Crystal & Space group & System & Theory & Remark & Result \\
\hline
Zn2MnPd2O8 & C2/m & at 600 K & r2SCAN & - & κph 5.6 W/(m K); lattice thermal conductivity without isotope scattering 5.7 W/(m K); lattice thermal conductivity κL for 100 nm grains 3.8 W/(m K); thermal diffusivity due to phonons 1.6 mm²/s; CV/V 3.50 MJ/(m³ K); specific-heat-weighted anharmonic phonon linewidth in percent of frequency 3.9 \\
orthorhombic Ba4PdTi2O10 & Cmce & at a temperature of 300 K & r2SCAN & - & κL,a 2.2 W/(m K); b-axis lattice thermal conductivity 1.4 W/(m K); lattice thermal conductivity κl in the c direction 2.0 W/(m K) \\
γ-lithium beryllium silicate & - & at a temperature of 600 K & r2SCAN & - & κL,a 6.2 W/(m K); b-axis lattice thermal conductivity 6.7 W/(m K); lattice thermal conductivity κl in the c direction 8.6 W/(m K) \\
tetragonal ordered Sr0.5Ca0.5CuF4 & I-4 & at a temperature of 300 K & r2SCAN & - & κL,a 2.0 W/(m K); b-axis lattice thermal conductivity 2.0 W/(m K); lattice thermal conductivity κl in the c direction 1.5 W/(m K) \\
tetragonal PdAu2O4 & P4/ncc & at a temperature of 600 K & r2SCAN & metallic, and in good metals electrons carry most of the heat; the lattice part leaves out scattering by electrons, so may be too high & κph 7.4 W/(m K); lattice thermal conductivity without isotope scattering 7.4 W/(m K); lattice thermal conductivity κL for 100 nm grains 5.6 W/(m K); thermal diffusivity due to phonons 2.5 mm²/s; CV/V 2.99 MJ/(m³ K); specific-heat-weighted anharmonic phonon linewidth in percent of frequency 1.5 \\
orthorhombic scandium(III) telluride (Sc2Te3) & Fddd & at a temperature of 300 K & r²SCAN+rVV10 & - & κph 3.5 W/(m K); lattice thermal conductivity without isotope scattering 3.5 W/(m K); lattice thermal conductivity κL for 100 nm grains 2.0 W/(m K); thermal diffusivity due to phonons 2.6 mm²/s; CV/V 1.34 MJ/(m³ K); specific-heat-weighted anharmonic phonon linewidth in percent of frequency 1.6 \\
triclinic ZnIn2Te2Se2 & P1 & at a temperature of 600 K & r²SCAN+rVV10 & - & κL,a 1.8 W/(m K); b-axis lattice thermal conductivity 2.0 W/(m K); lattice thermal conductivity κl in the c direction 2.2 W/(m K) \\
tetragonal SrAl2Te4 & I422 & at a temperature of 300 K & r²SCAN+rVV10 & - & κph 1.7 W/(m K); lattice thermal conductivity without isotope scattering 1.7 W/(m K); lattice thermal conductivity κL for 100 nm grains 1.3 W/(m K); thermal diffusivity due to phonons 1.4 mm²/s; CV/V 1.18 MJ/(m³ K); specific-heat-weighted anharmonic phonon linewidth in percent of frequency 1.4 \\